Calculated properties

formula; space group; method; dimensionless magnetic hardness (κ); theoretical (BH)_max [kJ/m³]; spin magnetisation [T]
tetragonal Ni2PtZn; I-4m2; r2SCAN + spin-orbit coupling; 3.57; 25; 0.35